DFT results

Q: What does HSE06 give for magnesium incorporated on the gallium sublattice paired with a gallium-site vacancy in gallium(III) nitride (GaN) (remark: Mg_Ga–v_Ga can rearrange into a lower defect)?
A: The net spin moment (charge -2) is 2 μB and the net spin moment (charge -3) is 1 μB.

Task: estimate the r²SCAN+rVV10 result for chalcopyrite Ga$_2$SbAs (T/K = 600).
Answer: cubic forces at classical thermal displacements percent of harmonic 24, four phonon percent of heat carrying phonons scattering 17 and tunnelling percent of conductivity 2

Q: What does r²SCAN give for Th2PtP2 in P63/mmc?
A: The mean Bader charge (Th) is 1.89 e, the mean Bader charge (Pt) is -1.09 e and the mean Bader charge (P) is -1.35 e.

Task: estimate the r²SCAN+U+rVV10 result for monoclinic CuUCl$_6$ in C2/m, No. 12.
Answer: field gradient Vzz (Cu) 2.06 ×10²¹ V/m², field gradient's asymmetry (Cu) 0.29, quadrupole coupling size (Cu) 11.0 MHz and highest NQR line (Cu) 5.56 MHz

Task: estimate the r²SCAN+rVV10 result for zincochromite (zinc chromite) (remark: in its own antiferromagnetic order).
Answer: net moment 0.0 μB/atom

Task: estimate the PBEsol+DMFT result for W substituting for V (site 1 of 2) in TiTaV2O6 in R3 (1 in 8).
Answer: largest lasting moment of a d shell in the paramagnet 2.722 μB and largest instantaneous moment of a d shell 2.869 μB

Q: What does r²SCAN+rVV10 give for monoclinic Ba$_3$Cu$_2$As$_4$ in C2/m, No. 12?
A: The colour CIELAB (L*) is 71, the colour CIELAB (a*) is -2, the colour CIELAB (b*) is 4 and the colour CIELAB (C*) is 4.

Q: What does GGA-PBEsol give for MgVO2 in C2/m (+2% uniaxial strain along [100])?
A: The volume is 9 Å³/atom.

Task: estimate the HSE06 result for chlorine in an interstitial position in melt-quenched amorphous LaSiO (atomic ratio La:Si:O = 18.2:18.2:63.6) (⟨…⟩ over sites) (remark: this method missed its lab check; a learned potential made the glass; only 1 of 6 sites gave a value).
Answer: vertical level above valence band (charge 0 to +1) -0.49 eV and vertical level below conduction band (charge 0 to +1) 6.65 eV

Q: What does r²SCAN give for rhombohedral Ba$_2$CaSi$_2$O$_6$ in R-3m, No. 166?
A: The hole mass (in the ab plane) is 2.4 m_e and the hole mass (along c) is 0.70 m_e.

Q: What does HSE06 + SOC give for electrons in CdCrO4 in Cmcm?
A: The highest power factor over relaxation time (300 K) is 11 ×10¹⁰ W/(m K² s), the highest power factor over relaxation time (600 K) is 27 ×10¹⁰ W/(m K² s) and the highest power factor over relaxation time (900 K) is 32 ×10¹⁰ W/(m K² s).

Task: estimate the r²SCAN result for trigonal CdZn$_3$SSe$_3$ in P3m1, No. 156.
Answer: lowest optical phonon at the zone centre (negative if imaginary) 33.78 cm⁻¹

Task: estimate the r²SCAN+rVV10 result for tetragonal Ba$_2$PaSe$_2$S$_2$ in I4/mmm, No. 139.
Answer: electron density of states mass 10 m_e, effective density of conduction states at 300 K 8.3e+20 per cm³, distance to the next conduction band of its spin 0.00 eV, hole mass 0.33 m_e, hole density of states mass 1.1 m_e and effective density of valence states at 300 K 2.8e+19 per cm³

Q: What does r²SCAN give for cubic TaMn$_4$Al in F-43m, No. 216?
A: The permittivity at 633 nm (ε1) is -3.1 and the permittivity at 633 nm (ε2) is 32.

Q: What does r²SCAN+U give for monoclinic RbPu(AsO$_4$)$_2$ in C2/m, No. 12?
A: The energy of formation is -2.0 eV/atom.

Q: What does r²SCAN give for tetragonal La$_2$RhSn$_8$ in P4/mmm, No. 123?
A: The volume is 26 Å³/atom.